- Ga7Cu4Sc3 (space group C2/m): r2SCAN meta-GGA N(EF) 0.27 per eV per atom
- Al4Ni2HfY (space group Amm2): r2SCAN meta-GGA N(EF) 0.26 per eV per atom